Simulation summary

Calculations on C substituting for N in r-BN (R3m) (1 in 32) with rVV10 yield a total magnetization of the cell of 1 Bohr magnetons and a max. atomic spin moment ms of 0.254 Bohr magnetons.
With rVV10, we obtain for a Si substitutional on O in AgNCO (Cmcm) (sublattice concentration 1/8) a total magnetization of the cell of 2 Bohr magnetons and a max. atomic spin moment ms of 0.160 Bohr magnetons.
With LDA, we obtain for a P substitutional on C (site 3 of 5) in TiSi4C5 (Cm) (x_P = 6.67%) (remark: doubtful) a total magnetization of the cell of 0.162 Bohr magnetons and a max. atomic spin moment ms of 0.027 Bohr magnetons.
With PBEsol, we obtain for P substituting for S (next to 2 Ac, 3 Na and 1 Y) in Na2AcYS4 (P2/m) (1 in 16) a total magnetization of the cell of 1 Bohr magnetons.
With PBEsol+SOC, we obtain for a neutral Sn vacancy in HfSnO4 (I-4m2) (30-atom cell) a total magnetization of the cell of 3.994 Bohr magnetons, a max. atomic spin moment ms of 0.572 Bohr magnetons and a max. abs. orbital moment on a single atom of 0.007 Bohr magnetons.
Calculations on N substituting for O in rock-salt ZnO (Fm-3m) (25% N) with optB88-vdW (remark: doubtful) yield a total magnetization of the cell of 0.307 Bohr magnetons and a max. atomic spin moment ms of 0.145 Bohr magnetons.
With PBEsol, we obtain for a neutral vacancy on the As sublattice in HfAsO4F (C2/m) (supercell of 28 atoms) a total magnetization of the cell of 1 Bohr magnetons and a max. atomic spin moment ms of 0.534 Bohr magnetons.
With LDA, we obtain for a neutral vacancy on the Ga sublattice (site 3 of 6) in InGa6P5As2 (R3m) (supercell of 42 atoms) (remark: doubtful) a total magnetization of the cell of 0.001 Bohr magnetons and a max. atomic spin moment ms of 0.000 Bohr magnetons.
With WC, we obtain for a Cd substitutional on Li in RbLiMoO4 (Cc) (sublattice concentration 1/4) a total magnetization of the cell of 1 Bohr magnetons and a max. atomic spin moment ms of 0.422 Bohr magnetons.
Calculations on Mn substituting for Li in LiNbO2 (P63/mmc) (12.5% Mn) with PBEsol yield a total magnetization of the cell of 4 Bohr magnetons and a max. atomic spin moment ms of 3.870 Bohr magnetons.
With r2SCAN, we obtain for Hf substituting for Mo (site 2 of 2) in Zn3Mo2O9 (P21/m) (1 in 4) (remark: doubtful) a total magnetization of the cell of 2 Bohr magnetons.
Calculations on a Nb substitutional on Zn in InGaZnO4 (R3m) (sublattice concentration 1/4) with r²SCAN+rVV10 (remark: doubtful: the moment doesn't fit the electron count, so bands are partly filled on this k-mesh) yield a total magnetization of the cell of 1.974 Bohr magnetons and a max. atomic spin moment ms of 1.064 Bohr magnetons.